DFT results

Q: What does PBEsol give for CrCoNi3 (Cm)?
A: The volume of the unit cell (Z = 2) is 104.1 Å³ and the volume per atom is 10.41 Å³.

Task: estimate the MACE-MPA-0 (machine-learned potential) result for Ba2Ag6In (P-3m1).
Answer: volume of the unit cell (9 atoms) 233.5 Å³

Q: What does r2SCAN give for Au3In2 (P-3m1)?
A: The volume of the unit cell (5 atoms) is 106.1 Å³ and the volume per atom is 21.22 Å³.

Task: estimate the PBE+U result for CuZnFe4O8 (R3m).
Answer: volume of the unit cell (hexagonal axes) 461.2 Å³ and number of atoms in the cell 42

Q: What does r²SCAN+rVV10 give for CaGe3S4 (Pm) (remark: doubtful: this method may have relaxed the cell to another structure than the given one)?
A: The volume of the unit cell (Z = 1) is 165.6 Å³.

Q: What does r²SCANh give for Ba16WTe7O40 (P-1)?
A: The volume of the unit cell is 1009 Å³ and the number of formula units Z is 1.

Q: What does r2SCAN give for LiV2Mn6Ru16Al6Si (Fm-3m)?
A: The volume of the unit cell is 1665 Å³ and the number of formula units Z is 4.

Q: What does PET-OMat-S (machine-learned potential) give for cubic titanium hydride?
A: The volume of the unit cell is 86.84 Å³ and the number of atoms in the cell is 12.

Q: What does r2SCAN give for LaYCu2Sn2 (P3m1)?
A: The volume of the unit cell (Z = 1) is 139.1 Å³.

Q: What does HISS give for LaCu2Ga3 (P6/mmm)?
A: The volume of the unit cell (Z = 1) is 104.8 Å³ and the volume per atom is 17.47 Å³.

Task: estimate the r2SCAN result for Zr5Sb3 (P63/mcm).
Answer: volume of the unit cell (16 atoms) 361.1 Å³

Task: estimate the r²SCAN+rVV10 result for Tl2HgF4 (Cmmm).
Answer: volume of the unit cell (Z = 2) 314.7 Å³

Q: What does PET-OMAD-S+D3(BJ) (machine-learned potential) give for Ca2Mn3ReO16 (Cm)?
A: The volume of the unit cell is 635.4 Å³ and the number of formula units Z is 2.

Task: estimate the PBEsol result for Au3Zn (P-6m2).
Answer: volume of the unit cell (4 atoms) 65.21 Å³

Task: estimate the r²SCAN+rVV10 result for CsKAgBr3 (P21/m).
Answer: volume of the unit cell (12 atoms) 440.8 Å³

Task: estimate the r2SCAN result for BaCa3Zn4Ge4 (C2/m).
Answer: volume of the unit cell (24 atoms) 556.6 Å³

Task: estimate the PBEsol+D3(BJ) result for CsKF2 (R-3m).
Answer: volume of the unit cell (hexagonal axes, 12 atoms) 255.1 Å³ and volume per atom 21.26 Å³

Task: estimate the r2SCAN result for BaCaZnIn (F-43m).
Answer: volume of the unit cell (16 atoms) 508.7 Å³

Q: What does AM05 give for lithium azide (R-3m)?
A: The volume of the unit cell (hexagonal axes, Z = 3) is 136.6 Å³.

Q: What does MACE-MPA-0 (machine-learned potential) give for Ag2CdPbO4 (P2/m)?
A: The volume of the unit cell is 117.9 Å³, the number of formula units Z is 1 and the volume per atom is 14.73 Å³.

Q: What does vdW-DF2 give for B2NAs (P-6m2)?
A: The volume of the unit cell (Z = 1) is 60.09 Å³ and the volume per atom is 15.02 Å³.

Task: estimate the PBEsol result for RuCo2CuRh2Al6 (Pmm2).
Answer: volume of the unit cell (Z = 1) 150.2 Å³ and volume per atom 12.52 Å³

Task: estimate the r2SCAN result for TcAlSi (I4mm).
Answer: volume of the unit cell (6 atoms) 80.10 Å³

Task: estimate the r²SCAN+rVV10 result for tin ditelluride (Ibam).
Answer: volume of the unit cell 471.5 Å³ and number of atoms in the cell 12

Task: estimate the PET-OMat-S (machine-learned potential) result for Sc3PdGa2 (P4/mmm).
Answer: volume of the unit cell 112.5 Å³ and number of formula units Z 1

Task: estimate the PET-OMat-S (machine-learned potential) result for LiDyPd4 (F-43m).
Answer: volume of the unit cell 429.0 Å³, number of atoms in the cell 24 and volume per atom 17.87 Å³

Task: estimate the HSEsol result for orthorhombic α-copper(I) thiocyanate.
Answer: volume of the unit cell 517.1 Å³, number of formula units Z 8 and volume per atom 16.16 Å³

Task: estimate the PBE result for ZnAl2 (P-3m1).
Answer: volume of the unit cell 47.49 Å³, number of atoms in the cell 3 and volume per atom 15.83 Å³

Q: What does r2SCAN give for Sr4Mg3 (P6/mmm)?
A: The volume of the unit cell is 280.5 Å³ and the number of atoms in the cell is 7.

Task: estimate the HSE06 result for Sr4Mg4GaSiSn2 (Pm).
Answer: volume of the unit cell 344.0 Å³ and number of atoms in the cell 12

Q: What does r2SCAN give for CaMnN2 (Fdd2)?
A: The volume of the unit cell (Z = 8) is 400.6 Å³.

Q: What does r2SCAN give for Cs2Li2MgCrTe4 (C2/m)?
A: The volume of the unit cell is 1352 Å³ and the number of formula units Z is 4.